At the DFT-r2SCAN level, ZrMn2 in P63/mmc shows a square root of the c-axis mean-square displacement (MSD) of Zr at 298 K of 0.067 Å, a square root of the mean-square displacement (MSD) of Zr along an axis normal to c at 298 K of 0.068 Å, a square root of the c-axis mean-square displacement (MSD) of Mn at 298 K of 0.078 Å and a square root of the mean-square displacement (MSD) of Mn along an axis normal to c at 298 K of 0.069 Å.

At the r2SCAN+rVV10 level, ammonium beryllium borate fluoride in R3 shows a square root of the c-axis mean-square displacement (MSD) of N at 298 K of 0.144 Å, a square root of the mean-square displacement (MSD) of N along an axis normal to c at 298 K of 0.125 Å, a square root of the c-axis mean-square displacement (MSD) of H at 298 K of 0.228 Å, a square root of the mean-square displacement (MSD) of H along an axis normal to c at 298 K of 0.215 Å, a square root of the c-axis mean-square displacement (MSD) of Be at 298 K of 0.121 Å and a square root of the mean-square displacement (MSD) of Be along an axis normal to c at 298 K of 0.075 Å.

At the DFT-r2SCAN level, dizinc stannate in Cmmm shows an rms displacement u_rms of O along [100] at T = 298 K of 0.101 Å, an rms displacement of O along the b axis at 298 K of 0.073 Å and a square root of the c-axis mean-square displacement (MSD) of O at 298 K of 0.075 Å.

At the DFT-r2SCAN level, LiInF4 in Pbcn shows an rms displacement u_rms of F along [100] at T = 298 K of 0.112 Å, an rms displacement of F along the b axis at 298 K of 0.106 Å and a square root of the c-axis mean-square displacement (MSD) of F at 298 K of 0.105 Å.

According to DFT-r2SCAN, Hf4CN3 in R-3m has a square root of the c-axis mean-square displacement (MSD) of Hf at 298 K of 0.051 Å, a square root of the mean-square displacement (MSD) of Hf along an axis normal to c at 298 K of 0.052 Å, a square root of the c-axis mean-square displacement (MSD) of C at 298 K of 0.058 Å, a square root of the mean-square displacement (MSD) of C along an axis normal to c at 298 K of 0.056 Å, a square root of the c-axis mean-square displacement (MSD) of N at 298 K of 0.060 Å and a square root of the mean-square displacement (MSD) of N along an axis normal to c at 298 K of 0.062 Å.

At the DFT-r2SCAN level, ErRhSn in P-62m shows a square root of the c-axis mean-square displacement (MSD) of Er at 298 K of 0.081 Å, a square root of the mean-square displacement (MSD) of Er along an axis normal to c at 298 K of 0.087 Å, a square root of the c-axis mean-square displacement (MSD) of Rh at 298 K of 0.101 Å, a square root of the mean-square displacement (MSD) of Rh along an axis normal to c at 298 K of 0.082 Å, a square root of the c-axis mean-square displacement (MSD) of Sn at 298 K of 0.088 Å and a square root of the mean-square displacement (MSD) of Sn along an axis normal to c at 298 K of 0.081 Å.

At the DFT-r2SCAN level, BaAuO2 in C2/m shows an rms displacement u_rms of Ba along [100] at T = 298 K of 0.093 Å, an rms displacement of Ba along the b axis at 298 K of 0.134 Å, a square root of the c-axis mean-square displacement (MSD) of Ba at 298 K of 0.101 Å, an rms displacement u_rms of Au along [100] at T = 298 K of 0.080 Å, an rms displacement of Au along the b axis at 298 K of 0.091 Å and a square root of the c-axis mean-square displacement (MSD) of Au at 298 K of 0.114 Å.

According to r2SCAN+rVV10, orthorhombic CsAgCl2 has an rms displacement u_rms of Cs along [100] at T = 298 K of 0.150 Å, an rms displacement of Cs along the b axis at 298 K of 0.168 Å, a square root of the c-axis mean-square displacement (MSD) of Cs at 298 K of 0.167 Å, an rms displacement u_rms of Ag along [100] at T = 298 K of 0.204 Å, an rms displacement of Ag along the b axis at 298 K of 0.158 Å and a square root of the c-axis mean-square displacement (MSD) of Ag at 298 K of 0.182 Å.

According to r2SCAN+U, MgNiGeO4 in Imma has an rms displacement u_rms of Mg along [100] at T = 298 K of 0.068 Å, an rms displacement of Mg along the b axis at 298 K of 0.063 Å, a square root of the c-axis mean-square displacement (MSD) of Mg at 298 K of 0.068 Å, an rms displacement u_rms of Ni along [100] at T = 298 K of 0.059 Å, an rms displacement of Ni along the b axis at 298 K of 0.063 Å and a square root of the c-axis mean-square displacement (MSD) of Ni at 298 K of 0.060 Å.

According to DFT-r2SCAN, Ag3SbS4 in Pmn21 has an rms displacement u_rms of Ag along [100] at T = 298 K of 0.218 Å, an rms displacement of Ag along the b axis at 298 K of 0.208 Å, a square root of the c-axis mean-square displacement (MSD) of Ag at 298 K of 0.200 Å, an rms displacement u_rms of Sb along [100] at T = 298 K of 0.118 Å, an rms displacement of Sb along the b axis at 298 K of 0.121 Å and a square root of the c-axis mean-square displacement (MSD) of Sb at 298 K of 0.118 Å.

At the r2SCAN+rVV10 level, chromium antimony triselenide in Pnma shows an rms displacement u_rms of Cr along [100] at T = 298 K of 0.094 Å, an rms displacement of Cr along the b axis at 298 K of 0.080 Å, a square root of the c-axis mean-square displacement (MSD) of Cr at 298 K of 0.093 Å, an rms displacement u_rms of Sb along [100] at T = 298 K of 0.122 Å, an rms displacement of Sb along the b axis at 298 K of 0.101 Å and a square root of the c-axis mean-square displacement (MSD) of Sb at 298 K of 0.153 Å.

According to DFT-r2SCAN, SnSiP3 in Pnma has an rms displacement u_rms of Sn along [100] at T = 298 K of 0.100 Å, an rms displacement of Sn along the b axis at 298 K of 0.105 Å, a square root of the c-axis mean-square displacement (MSD) of Sn at 298 K of 0.113 Å, an rms displacement u_rms of Si along [100] at T = 298 K of 0.091 Å, an rms displacement of Si along the b axis at 298 K of 0.076 Å and a square root of the c-axis mean-square displacement (MSD) of Si at 298 K of 0.094 Å.

At the DFT-r2SCAN level, Cu2Cr3HfSe8 in R-3m shows a square root of the c-axis mean-square displacement (MSD) of Cu at 298 K of 0.100 Å, a square root of the mean-square displacement (MSD) of Cu along an axis normal to c at 298 K of 0.106 Å, a square root of the c-axis mean-square displacement (MSD) of Cr at 298 K of 0.088 Å, a square root of the mean-square displacement (MSD) of Cr along an axis normal to c at 298 K of 0.085 Å, a square root of the c-axis mean-square displacement (MSD) of Hf at 298 K of 0.107 Å and a square root of the mean-square displacement (MSD) of Hf along an axis normal to c at 298 K of 0.102 Å.

According to DFT-r2SCAN, BaB2C2 in I4/mcm has a square root of the c-axis mean-square displacement (MSD) of Ba at 298 K of 0.080 Å, a square root of the mean-square displacement (MSD) of Ba along an axis normal to c at 298 K of 0.082 Å, a square root of the c-axis mean-square displacement (MSD) of B at 298 K of 0.080 Å, a square root of the mean-square displacement (MSD) of B along an axis normal to c at 298 K of 0.062 Å, a square root of the c-axis mean-square displacement (MSD) of C at 298 K of 0.100 Å and a square root of the mean-square displacement (MSD) of C along an axis normal to c at 298 K of 0.060 Å.

At the DFT-r2SCAN level, Rb2SnO2 in P212121 shows an rms displacement u_rms of Rb along [100] at T = 298 K of 0.163 Å, an rms displacement of Rb along the b axis at 298 K of 0.151 Å, a square root of the c-axis mean-square displacement (MSD) of Rb at 298 K of 0.149 Å, an rms displacement u_rms of Sn along [100] at T = 298 K of 0.115 Å, an rms displacement of Sn along the b axis at 298 K of 0.119 Å and a square root of the c-axis mean-square displacement (MSD) of Sn at 298 K of 0.118 Å.

According to r2SCAN+U, ZnCo(PO4)(OH) in P-1 has an rms displacement u_rms of H along [100] at T = 298 K of 0.129 Å, an rms displacement of H along the b axis at 298 K of 0.193 Å, a square root of the c-axis mean-square displacement (MSD) of H at 298 K of 0.148 Å, an rms displacement u_rms of P along [100] at T = 298 K of 0.074 Å, an rms displacement of P along the b axis at 298 K of 0.073 Å and a square root of the c-axis mean-square displacement (MSD) of P at 298 K of 0.086 Å.